First-principles data

According to r2SCAN, ScNbH4 (P4/mmm, #123) has an energy above hull of 18 meV/atom, a cohesive energy of 3.81 eV/atom, a states at Fermi level of 0.27 per eV per atom, an unenhanced Sommerfeld coefficient of 3.84 mJ/(mol K²) and a density of 4.72 g/cm³.

At the a learned potential, harmonic, on a structure that the potential relaxed and DFT didn't level, Ba2HfO4 (I4/mmm, #139) shows a ratio of the lowest phonon gap's upper edge to its lower (1 if there is no gap) by a learned potential of 1, a zero-point energy by a learned potential of 48.3 meV per atom and a vibrational entropy at 298 K by a learned potential of 191.8 J/(mol K).

According to r2SCAN, SrPdCuGa (R3m, #160) has an energy above hull of 30 meV/atom, a cohesive energy of 3.67 eV/atom, a states at Fermi level of 0.45 per eV per atom, an unenhanced Sommerfeld coefficient of 4.24 mJ/(mol K²) and a density of 6.28 g/cm³.

At the r2SCAN level, Ni6AlAs (P4/mmm, #123) shows an energy above hull of 28 meV/atom, a cohesive energy of 4.59 eV/atom, a states at Fermi level of 0.58 per eV per atom, an unenhanced Sommerfeld coefficient of 10.88 mJ/(mol K²) and a density of 8.55 g/cm³.

According to r²SCAN, quasi-harmonic to first order, at constant pressure, with the electrons' part, if any, TiW2Si6 (I4/mmm) has a heat capacity at constant pressure at 300 K by r2SCAN of 197.1 J/(mol K).

According to PBEsol+DMFT, Hf2Mn3Fe (R-3m, #166) (+2% uniaxial strain along [0001], other dimensions held) has an electronic heat capacity coefficient γ of 49.932 mJ/(mol K²).

According to r²SCAN+rVV10, Ba2In2Bi3 (C2/m) has an energy above hull of 20 meV/atom, a cohesive energy of 3.18 eV/atom, a states at Fermi level of 0.19 per eV per atom, an unenhanced Sommerfeld coefficient of 3.08 mJ/(mol K²), a density of 7.18 g/cm³ and a formation energy with spin-orbit coupling of -0.693 eV/atom.

According to PBEsol+DMFT, Co3Al (Fm-3m, #225) has an electronic heat capacity coefficient γ of 96.20 mJ/(mol K²).

According to r2SCAN, Zr21S8 (I4/m, #87) has an energy above hull of 12 meV/atom, a cohesive energy of 5.96 eV/atom, a states at Fermi level of 0.72 per eV per atom, an unenhanced Sommerfeld coefficient of 49.0 mJ/(mol K²) and a density of 6.28 g/cm³.

According to r²SCAN, harmonic, ZnBe15O16 (P-4m2, #115) (at: X) has a ratio of the lowest phonon gap's upper edge to its lower (1 if there is no gap) by r2SCAN of 1, a zero-point energy by r2SCAN of 113.3 meV per atom, a vibrational entropy at 298 K by r2SCAN of 243 J/(mol K) and a lowest phonon at X (negative if imaginary) by r2SCAN of 93 cm⁻¹.

At the r²SCAN+rVV10 level, Ag2CuPTe4 (I-4) shows an isochoric heat capacity (50 K) of 96.0 J/(mol K), an isochoric heat capacity (100 K) of 149.6 J/(mol K), an isochoric heat capacity (200 K) of 182.4 J/(mol K), an isochoric heat capacity (298 K) of 191.2 J/(mol K), an isochoric heat capacity (600 K) of 197.6 J/(mol K) and an isochoric heat capacity (1000 K) of 198.4 J/(mol K).

According to r2SCAN, YPt2ZnGa2 (P-3m1, #164) has an energy above hull of 43 meV/atom, a cohesive energy of 4.64 eV/atom, a states at Fermi level of 0.38 per eV per atom, an unenhanced Sommerfeld coefficient of 5.46 mJ/(mol K²), a density of 10.76 g/cm³ and a formation energy with spin-orbit coupling of -0.851 eV/atom.